According to DFT (LDA), a neutral Mg vacancy (site 1 of 3) in Mg2ZnO3 (P2/m) (24-atom cell) has an average outward movement of the atoms coordinating the defect site of 0.107 angstrom and a maximum host-atom displacement of 0.122 angstrom. At the DFT-r2SCAN level, the neutral Vac$_\text{P}$ defect (next to 1 Mo, 2 Ta and 3 W) in MoWTa$_{2}$P$_{4}$ (#8) (simulation box of 24 atoms) shows an average outward movement of the atoms coordinating the defect site of 0.016 angstrom and a maximum host-atom displacement of 0.093 angstrom. At the DFT (LDA) level, the neutral Cu$_\text{Y}$ defect in Cu$_{4}$PtY (#216) (simulation box of 24 atoms) shows an average outward movement of the atoms coordinating the defect site of -0.066 angstrom and a maximum host-atom displacement of 0.081 angstrom. At the DFT-PBEsol level, the neutral Vac$_\text{Si}$ defect in SiGe$_{2}$N$_{4}$ (#11) (simulation box of 28 atoms) shows an average outward movement of the atoms coordinating the defect site of 0.048 angstrom and a maximum host-atom displacement of 0.227 angstrom. At the DFT-PBEsol level, the neutral Vac$_\text{Ni}$ defect in B2 nickel monoaluminide (#221) (simulation box of 32 atoms) shows an average outward movement of the atoms coordinating the defect site of -0.046 angstrom and a maximum host-atom displacement of 0.046 angstrom. According to DFT-PBEsol, a neutral In vacancy (site 3 of 3) in BiIn3O6 (R3) (30-atom cell) has an average outward movement of the atoms coordinating the defect site of 0.252 angstrom and a maximum host-atom displacement of 0.382 angstrom. At the DFT-PBEsol level, the neutral Pb$_\text{Sb}$ defect in Pb$_{5}$Sb (#155) (simulation box of 24 atoms) shows an average outward movement of the atoms coordinating the defect site of 0.029 angstrom and a maximum host-atom displacement of 0.036 angstrom. At the DFT-PBEsol level, a neutral S vacancy (site 2 of 4) in AgCu3As4S4 (Pm) (24-atom cell) shows an average outward movement of the atoms coordinating the defect site of 0.016 angstrom and a maximum host-atom displacement of 1.023 angstrom. According to DFT-PBE, the neutral Vac$_\text{Ge}$ defect (next to 1 Ge and 3 Si) in ordered Si$_{0.375}$Ge$_{0.625}$ (#111) (32-atom supercell at -1% (001) epitaxial strain) has an average outward movement of the atoms coordinating the defect site of -0.363 angstrom and a maximum host-atom displacement of 0.539 angstrom. According to DFT-PBEsol, the neutral Vac$_\text{Au}$ defect (next to 7 In and 1 Sn) in SnIn$_{3}$Au$_{2}$ (#160) (simulation box of 24 atoms) has an average outward movement of the atoms coordinating the defect site of -0.128 angstrom and a maximum host-atom displacement of 0.162 angstrom. According to DFT-PBEsol, a neutral Nb vacancy in Nb2CSn MAX phase (P63/mmc) (32-atom cell) has an average outward movement of the atoms coordinating the defect site of -0.027 angstrom and a maximum host-atom displacement of 0.111 angstrom. According to DFT-r2SCAN, a neutral Sn vacancy in SnGeSi4 (P21) (24-atom cell) has an average outward movement of the atoms coordinating the defect site of -0.070 angstrom and a maximum host-atom displacement of 0.222 angstrom.